Simulation summary

Crystal	Space group	Method	Remark	Magnetic moment [μB per formula unit]
NiTiTe4	P-3m1	r2SCAN+rVV10	-	0.00
Cu2BeSnTe4	#82	r²SCAN	-	0.00
V2ZrCo3	#123	GGA-PBEsol	another spin order may be lower	1.42
K4TiVF10	C2/m	N12	another spin order may be lower	3.00
BaS4O13	#15	PBE0	-	0.00
Y2ZrTc	Pnma	r²SCAN	-	0.00
Zn4Al4Mo3O16	#186	r²SCAN	-	0.00
Li7GdAg2	#12	r²SCAN	the magnetic order is undecided	0.00
Ba8Ga3FeSe4	#8	HSE	another spin order may be lower	2.48
Ba2Cu2HfS5	#12	r²SCAN	-	0.00
Fe3CrV4O16	P2/m	r2SCAN+U	-	2.00
FGaT (Fe3GaTe2)	#194	r2SCAN+rVV10	the magnetic order is undecided	7.22